Q: What does r2SCAN meta-GGA give for Bi8SiF6 in I4mm, tetragonal?
A: The calculated band gap is 0.10 eV.

Q: What does r²SCAN with HSE06 band edges give for V_Sb in RhSbSe in P213, cubic?
A: The (+/0) defect level above the top of the valence band is 0.63 eV, the donor ionization energy (+/0) is 0.56 eV, the acceptor ionization energy (0/−) is 0.85 eV, the (0/−) defect level below the bottom of the conduction band is 0.34 eV, the (−/2−) defect level above the top of the valence band is 0.94 eV and the (−/2−) defect level below the bottom of the conduction band is 0.26 eV.

Task: estimate the PBE0 result for Sn_Si in alpha-quartz SiO2.
Answer: acceptor ionization energy (0/−) 6.62 eV

Task: estimate the r2SCAN meta-GGA result for La3Ni4Ge4 in Immm, orthorhombic.
Answer: bare Drude plasma energy 3.18 eV, minimum unscreened plasma energy over polarizations 2.65 eV, lowest plasmon frequency 14.69 eV, α_s (opaque sample) 48 %, luminous transmittance T_lum for a 10 nm thin film 36 % and hyperbolic window width 0.00 eV

Q: What does HSE06 with spin–orbit coupling give for an AlxGa1−xAs (x = 0.5)/Hg0.1875Zn0.8125S0.375Se0.625 heterostructure, coherently strained to (110)-oriented Ge?
A: The valence band offset E_v(Al0.5Ga0.5As) − E_v(Hg0.1875Zn0.8125S0.375Se0.625) is 0.769 eV, the calculated band gap E_g of Al0.5Ga0.5As is 1.941 eV and the calculated band gap E_g of Hg0.1875Zn0.8125S0.375Se0.625 is 1.920 eV.

Q: What does r2SCAN meta-GGA give for AgSb2O6 in C2/m, monoclinic (remark: elastically unstable)?
A: The C11 is 294 GPa, the C12 is 130 GPa, the C13 is 71.7 GPa, the C22 is 244 GPa, the C23 is 58.2 GPa and the C33 is 126 GPa.

Q: What does r2SCAN meta-GGA give for RbNa8Ag4 in I4/mmm?
A: The average volume per atom is 27.8 Å³ per atom.

Q: What does r2SCAN meta-GGA give for RbLi6TaO6 in R-3m, rhombohedral?
A: The in-plane (ab) electron effective mass is 3.6 m_0 and the electron mass parallel to the c-axis is 3.1 m_0.

Task: estimate the r2SCAN meta-GGA result for Mn2NiCuN in P4/mmm, tetragonal.
Answer: Mn 3d PDOS at E_F (states/eV/Mn atom) 0.38, Ni 3d PDOS at E_F (states/eV/Ni atom) 0.40, Cu 3d PDOS at E_F (states/eV/Cu atom) 0.079 and N 2p PDOS at E_F (states/eV/N atom) 0.092

Q: What does r²SCAN+U give for CsTl2PuCl6 in P21/c, monoclinic?
A: The average atomic basin volume of cesium from Bader analysis is 39.9 Å^3, the average atomic basin volume of thallium from Bader analysis is 33.9 Å^3, the average atomic basin volume of plutonium from Bader analysis is 20.5 Å^3 and the average atomic basin volume of chlorine from Bader analysis is 35.4 Å^3.

Task: estimate the GGA-PBEsol result for Cd4Mg2Se5Te in P3m1, trigonal (at 0.5 GPa) (remark: without LO-TO splitting).
Answer: highest phonon wavenumber at q = 0 (without LO–TO splitting) 293 cm^-1

Q: What does r²SCAN+rVV10 give for Eu3P2S8 in R-3c, rhombohedral?
A: The total magnetic moment per atom is 1.62 μB/atom.

Q: What does r2SCAN meta-GGA give for AgCu2PSe4 in I-42m, tetragonal?
A: The root-mean-square displacement of selenium along the c axis at 298 K is 0.127 Å and the u_rms of Se perpendicular to c at 298 K is 0.112 Å.

Q: What does r²SCAN with spin–orbit coupling give for CaCuO(AsO4) in P212121, orthorhombic?
A: The energy separation of the spin-split valence bands is 3 meV and the conduction-electron spin splitting is 0.00 meV.

Task: estimate the HSE06 hybrid DFT result for TlBe2(BO3)F2 in R32, rhombohedral.
Answer: electronic contribution to the dielectric constant 2.59, n 1.61, Δn 0.055, sub-gap reflectivity R 0.055 and electronic polarizability 9.27 Å³ per formula unit

Task: estimate the r2SCAN meta-GGA result for Y2Ga2Se in R-3m, rhombohedral.
Answer: B_0 77 GPa